Fm-3m CaTe(100) on R-3m NaLuS2(10-14) by r2SCAN+rVV10 -> work of separation 0.354 J/m², shortest distance across 2.90 Å, interface dipole -0.0140 eV
In4Te3(010) (Pnnm) grown on BN(110) (F-43m) by r2SCAN+rVV10 -> work of separation 0.20 J/m², shortest distance across 2.96 Å, interface dipole 0.08 eV
FeRh(110) (Pm-3m) grown on NiSi(001) (Pnma) by r2SCAN+rVV10 -> work of separation 3.73 J/m², shortest distance across 2.30 Å, contact potential 0.242 eV
Ni5Ge3(100) (C2) grown on Mg2Ge(110) (Fm-3m) by r2SCAN+rVV10 (remark: this method failed a lab check: work of separation) -> work of separation 2.29 J/m²
Ti2AlC(0001) (P63/mmc) grown on WN(0001) (P-6m2) by r2SCAN+rVV10 -> work of separation 6.17 J/m², shortest distance across 1.97 Å, contact potential -2.38 eV
TiSi(001) (Pnma) grown on GaN(111)A (F-43m) by r2SCAN+rVV10 (remark: this method failed a lab check: work of separation) -> work of separation 2.88 J/m²
InSb(111)A (F-43m) grown on Al2O3(0001) (R-3c) by r2SCAN+rVV10 -> work of separation 0.90 J/m², shortest distance across 2.39 Å
Mo2N(101) (I41/amd) grown on BiTaO4(010) (Pnna) by r2SCAN+rVV10 (remark: this method failed a lab check: work of separation) -> work of separation 2.39 J/m²
Pm-3m TmMg(100) on Pm-3m YPt3(100) by r2SCAN+rVV10 -> work of separation 5.44 J/m², shortest distance across 2.52 Å, contact potential -2.12 eV
FeB-type TiB(101)–Cu(111) interface by r2SCAN+rVV10 -> work of separation 3.07 J/m², work of adhesion (at most twice the metal's surface energy) 3.07 J/m², contact angle 49 degrees, spacing 1.61 Å
P-62m SrAs(10-10) on Fm-3m PbS(100) by r2SCAN+rVV10 -> work of separation 0.911 J/m², shortest distance across 2.82 Å, interface dipole -0.635 eV
P63/mmc Zr2N2S(0001) on Imma Zn2SnO4(101) [spinel (111)] by r2SCAN+rVV10 -> work of separation 1.50 J/m², shortest distance across 1.87 Å, interface dipole 1.57 eV
Fm-3m Ag(111) on R-3m SrCN2(11-20), fit 3 by r2SCAN+rVV10 (remark: this method failed a lab check: work of separation) -> work of separation 0.644 J/m²
Fm-3m PbS(100) on Fm-3m SrS(100) by r2SCAN+rVV10 -> work of separation 0.930 J/m², shortest distance across 2.97 Å, interface dipole 1.11 eV
I-42d CdGeAs2(110) on I-42d MgGeAs2(110) by r2SCAN+rVV10 -> work of separation 1.51 J/m², shortest distance across 2.43 Å, interface dipole 0.10 eV
P3121 GeO2(10-11) on Fm-3m CaO(100) by r2SCAN+rVV10 -> work of separation 1.23 J/m², shortest distance across 1.79 Å, interface dipole 2.35 eV
CdZnTe2(100) (P-4m2) [zincblende (110)] grown on SrBiO3(10-1) (P21/c) by r2SCAN+rVV10 -> work of separation 1.08 J/m², shortest distance across 1.88 Å, interface dipole 0.74 eV
aluminium diboride-type ScB2(10−11)–Be(0001) interface by r2SCAN+rVV10 -> work of separation 2.85 J/m², work of adhesion (at most twice the metal's surface energy) 2.85 J/m², contact angle 65 degrees, spacing 1.80 Å
PdAs2(100) (Pa-3) grown on CuCrO2(1-102) (R-3m) by r2SCAN+rVV10 (remark: this method failed a lab check: work of separation) -> work of separation 1.10 J/m²
Bi2Te3(0001) (R-3m) grown on GaSb(111)A (F-43m) by r2SCAN+rVV10 -> work of separation 0.413 J/m², shortest distance across 2.94 Å, interface dipole -0.0732 eV
SrNb4O6(001) (P4/mmm) grown on W(100) (Im-3m) by r2SCAN+rVV10 -> work of separation 2.55 J/m², shortest distance across 2.10 Å, contact potential -1.31 eV
Ta2C(01-11) (P-3m1) grown on GaP(110) (F-43m) by r2SCAN+rVV10 (remark: this method failed a lab check: work of separation) -> work of separation 2.09 J/m²
CdZnTe2(100) (P-4m2) [zincblende (110)] grown on MgSc2S4(110) (Fd-3m) by r2SCAN+rVV10 -> work of separation 0.541 J/m², shortest distance across 2.52 Å, interface dipole 0.922 eV
CoSi(100) (P213) grown on InGaAs2(100) (P-4m2) [zincblende (110)] by r2SCAN+rVV10 (remark: this method failed a lab check: work of separation) -> work of separation 1.44 J/m²
R-3c AlF3(0001) on P-1 In4Sn3O12(001) by r2SCAN+rVV10 -> work of separation 1.43 J/m², shortest distance across 1.74 Å, interface dipole 3.48 eV
GeS(100) (Pnma) grown on MgV2O6(10-1) (C2/m) by r2SCAN+rVV10 -> work of separation 0.45 J/m², shortest distance across 2.76 Å, interface dipole -0.35 eV
P63/mmc Ta2AlC(0001) on P-6m2 NbN(10-10), fit 3 by r2SCAN+rVV10 -> work of separation 4.47 J/m², shortest distance across 2.05 Å, contact potential -0.357 eV
R-3m BaGeF6(11-20) on Imm2 SrSi6N8(100) by r2SCAN+rVV10 -> work of separation 1.30 J/m², shortest distance across 1.63 Å, interface dipole -1.44 eV
ZrO2(101) (P42/nmc) grown on Cs2O(0001) (R-3m) by r2SCAN+rVV10 -> work of separation 0.318 J/m², shortest distance across 3.21 Å, interface dipole 1.24 eV
ilmenite-type ZnTiO3(10−14)–Ag(001) interface by r2SCAN+rVV10 (remark: this method failed a lab check: a work of adhesion's change between two substrates) -> work of separation 0.810 J/m², work of adhesion (at most twice the metal's surface energy) 0.809 J/m², contact angle 112 degrees
LiTaO3(11-20) (R3c) grown on La2Hf2O7(110) (Fd-3m) by r2SCAN+rVV10 -> work of separation 1.61 J/m², shortest distance across 1.94 Å, interface dipole 0.93 eV
ZnSnP2(100) (I-42d) grown on Ba2ZnO3(001) (C2/c) by r2SCAN+rVV10 -> work of separation 0.913 J/m², shortest distance across 1.62 Å, interface dipole 1.80 eV